Computed values

| formula | symmetry | system | method | calculated band gap [eV] | experiment |
|---|---|---|---|---|---|
| monoclinic Ru$_4$CuPtAl$_6$ | C2/m, No. 12 | - | r²SCAN-L | 0.00 | - |
| cubic MnZrF$_6$ | - | - | HSE06 hybrid DFT | 5.90 | - |
| orthorhombic ScSI | Pmmn, No. 59 | - | BEEF-vdW | 1.84 | - |
| Hf2IrAl8 | P4/mmm | - | r2SCAN meta-GGA | 0.00 | - |
| trigonal Cs$_2$Mg$_2$Si$_2$O$_7$ | P$\bar{3}$1m, No. 162 | - | B1WC | 6.07 | - |
| LiSr2Ge3 | Fddd | - | r2SCAN meta-GGA | 0.00 | - |
| LaTe2 | C2/m | +1.5% uniaxial strain along [100] | HSE06 hybrid DFT | 1.00 | - |
| Cu$_8$Sb | - | (110)-cut slab, with a thickness of about 11 Å | HSE06 hybrid DFT | 0.00 | - |
| monoclinic Ti$_3$V$_2$N$_4$ | C2/m, No. 12 | - | HSE06 hybrid DFT | 0.00 | - |
| orthorhombic Rb$_2$CdPb | Cmcm, No. 63 | - | HSE06+D3 | 0.37 | - |
| monoclinic CsKCuAs | P2$_1$/m, No. 11 | - | HSE06 hybrid DFT | 1.44 | - |
| Cs2KScAt6 | Fm-3m | - | HSE06 hybrid DFT | 3.10 | - |
| rhombohedral BiI3 | R-3 | on the r2SCAN+rVV10 structure | PBE0 | 3.72 | band gap 1.73 eV (trigonal layered, bulk) |
| cubic Ba$_4$PoTe$_3$ | Pm$\bar{3}$m, No. 221 | (001) in-plane biaxial strain of +1.6% | B3LYP | 2.69 | - |
| tetragonal Mn$_3$Ni$_4$Ga | I4/mmm, No. 139 | - | r2SCAN meta-GGA | 0.00 | - |
| orthorhombic TiCl$_2$ | Fmm2, No. 42 | (010) in-plane biaxial strain of -0.5% | OFR2 | 0.83 | - |
| rhombohedral ordered MnHf$_{0.5}$Ti$_{0.5}$O$_3$ | R3, No. 146 | - | r²SCAN+U | 2.56 | - |
| orthorhombic ordered LaP$_{0.8}$As$_{0.2}$ | Immm, No. 71 | (010) facet, film 12.0 angstroms in thickness | HISS+SOC | 0.29 | - |
| monoclinic RuNF$_2$ | P2$_1$/c, No. 14 | - | r²SCAN+rVV10 | 0.86 | - |
| Zr(TeO3)2 | Pa-3 | - | PBE0 | 5.66 | - |
| monoclinic FrAgTl | P2$_1$/m, No. 11 | - | HSE06 hybrid DFT | 0.00 | - |
| trigonal Rh$_2$AlSi$_2$ | P$\bar{3}$m1, No. 164 | - | HISS | 0.00 | - |
| orthorhombic FrRbAu$_2$ | Amm2, No. 38 | - | HSE06 hybrid DFT | 0.14 | - |
| tetragonal Na$_2$ZnSnS$_4$ | I$\bar{4}$2m, No. 121 | - | DD-r²SCANH with spin-orbit coupling | 3.76 | Na2ZnSnS4 (tetragonal, I-4): band gap 3.1 eV |
| tetragonal YTi$_2$Ru$_3$ | P4/mmm, No. 123 | - | HSE06 hybrid DFT | 0.00 | - |
| hexagonal CaO | P6$_3$mc, No. 186 | - | HSE06 hybrid DFT | 4.61 | CaO (Fm-3m): band gap 6.9 eV (direct, from optical data) |
| Cr3C | Pnma | - | HISS | 0.00 | - |
| tetragonal Ru$_{12}$Al$_2$In | I4/m, No. 87 | - | r2SCAN meta-GGA | 0.00 | - |
| Sc$_{1.792}$Lu$_{0.208}$O$_3$ | Ia$\bar{3}$, No. 206 | substitutionally disordered alloy | HSE06 hybrid DFT | 5.72 | - |
| monoclinic Co$_3$GaGe$_3$ | C2, No. 5 | - | r2SCAN meta-GGA | 0.00 | - |
| tetragonal V$_2$WRh$_9$ | P4/mmm, No. 123 | - | r2SCAN meta-GGA | 0.00 | - |
| Ca2PuHfN4 | P2/m | - | r2SCAN meta-GGA | 0.00 | - |